Calculated properties

Y3RuPd2 (P4/mmm), (100) surface, terminated by half a layer of RuPd2, with 3 Y beneath by DFT (r2SCAN) -> tensile surface stress τ averaged over in-plane directions 0.4 N/m
K2Tl(CO3)2 (C2/m) by DFT (r2SCAN) -> visible transmittance T_vis at a film thickness of 10 nm 94 %, hyperbolic spectral bandwidth Δ(ħω) 1.71 eV, mean imaginary dielectric constant ε₂ due to interband transitions at wavelengths of 800 to 2500 nm 0.22
Cu5Ge (C2/m) by DFT (PBEsol) (remark: without LO-TO splitting) -> highest-frequency Γ mode without LO–TO splitting 238 cm⁻¹
BaCaSi (Pnma), (101) surface, Ba-terminated, with Si, Ba and Ca beneath, from the bulk band edges by DFT (r2SCAN) -> VBM depth below vacuum 2.40 eV
Pt6Mn5Al (C2/m) by HSEsol (remark: not the ground state) -> electronic density of states near the Fermi level (within about 0.4 eV) 0.335 states/eV per atom, spin polarization P close to the Fermi level -20.17 %, highest spin magnetic moment among all atomic sites 4.257 Bohr magnetons
Sr6Bi3O2 (I4/mmm) by r²SCAN+rVV10 -> frequency of the highest phonon mode 327 cm⁻¹, phonon band center 132 cm⁻¹, ΘD from the first moment of the phonon DOS 254 K, max. phononic bandgap width 46 cm⁻¹, vibrational zero-point energy 24.6 meV/atom, specific heat at constant volume at 298 K 0.221 J/g·K
Ga4SnTe7 (Pc) by r²SCAN+rVV10 -> distance to the convex hull 14 meV/atom, atomisation energy per atom 3.12 eV/atom, ρ_calc 5.35 g/cm^3, E_form (SOC) -0.348 eV/atom
K2Sc2ZrTe6 (C2/m) by r²SCAN+rVV10 -> nearest-neighbour Zr–Te distance 2.91 angstrom, nearest-neighbour Sc–Te distance 2.93 angstrom, nearest-neighbour K–Te distance 3.46 angstrom
CaZn3O4 (Cm), F atom occupying an O lattice site, at (0.57, 0, 0.25) on Wyckoff site 2a, growth optimized to form this defect by r²SCAN with HSE06 band edges -> formation energy with the Fermi level at midgap -0.51 eV
Sb2Se2Te (R-3m), Fe atom occupying a Sb lattice site, 1 in every 14 substituted by DD-r²SCANH -> calculated maximum gap around the Fermi energy 0.514 eV, calculated highest occupied to lowest unoccupied eigenvalue gap 0.514 eV, net spin magnetic moment per cell 5 Bohr magnetons, highest spin magnetic moment among all atomic sites 3.565 Bohr magnetons
Ca5Al2Sb6 (Pbam) by r²SCAN+rVV10 and r²SCAN -> Froehlich coupling parameter of the electron polaron 0.431, e⁻ polaron binding energy 11 meV, electron effective mass including polaronic renormalisation 0.38 m_0, hole–LO-phonon Fröhlich coupling αh 0.535, binding energy E_pol of a hole polaron 13 meV, effective mass of the hole polaron 0.49 m_0
GeP3 (R-3m) by r²SCAN+D4 -> E_form 0.01 eV/atom
MgCd2Te3 (Imm2) by HSEsol -> calculated energy band gap 2.03 eV
Cs2Pt (P63/mmc), electrons by HSE06 + SOC -> peak τ-scaled power factor σS²/τ at 300 K 49 ×10¹⁰ W/(m K² s), peak τ-scaled power factor σS²/τ at 600 K 96 ×10¹⁰ W/(m K² s), peak τ-scaled power factor σS²/τ at 900 K 120 ×10¹⁰ W/(m K² s)
Ag6TiF12 (R-3) by DFT (r2SCAN) -> phonon band center 192 cm⁻¹, ΘD from the first moment of the phonon DOS 368 K, max. phononic bandgap width 60 cm⁻¹, vibrational zero-point energy 35.6 meV/atom, specific heat at constant volume at 298 K 0.466 J/g·K
Nb5V2 (I4/mmm) by MS-B86bl -> electronic density of states near the Fermi level (within about 0.2 eV) 1.528 states/eV per atom
BaIrIn (C2/m) by DFT (r2SCAN) -> imaginary part of the dielectric constant due to interband transitions at 3 eV 12, imaginary part of the dielectric constant due to interband transitions at 5 eV 5.9
PtAg5 (P-62m) by DFT (r2SCAN) -> E_form -0.01 eV/atom
Ga2SeS (R-3m) by rVV10 -> calculated maximum gap around the Fermi energy 0.432 eV, calculated highest occupied to lowest unoccupied eigenvalue gap 0.432 eV
BaAu2SiSeS3 (P1) by r²SCAN and r²SCAN+rVV10 (remark: signs depend on the cell's orientation) -> electro-optical coefficient r23 -0.21 pm/V, electro-optical coefficient r13 0.20 pm/V, electro-optical coefficient r52 -0.18 pm/V, electro-optical coefficient r61 0.10 pm/V, electro-optical coefficient r22 0.09 pm/V, electro-optical coefficient r11 -0.03 pm/V
MgZr2Mo (P4/mmm) by PET-MAD-S 1.6 (machine-learned potential) -> single-crystal elastic constant C44 34.67 GPa, Poisson's ratio (Voigt–Reuss–Hill average) 0.317, isotropic aggregate VP 4.280 km/s, transverse elastic wave velocity in the polycrystal 2.213 km/s, Debye temperature from elastic constants 267.0 K
LaNi3Cu2 (Cmmm) by DFT (r2SCAN) -> Cu NQCC (absolute value) 30.5 MHz, maximum copper nuclear quadrupole resonance (NQR) frequency 17.0 MHz
Rb2PtAs2 (Cmcm) by DFT (r2SCAN) -> volume 31.0 Å3/atom
TaNbFe2Sb2 (Pm) by DFT (r2SCAN) -> mean atoms-in-molecules (AIM) charge on Ta 1.15 e, mean atoms-in-molecules (AIM) charge on Nb 1.08 e, mean atoms-in-molecules (AIM) charge on Fe -0.74 e, mean atoms-in-molecules (AIM) charge on Sb -0.38 e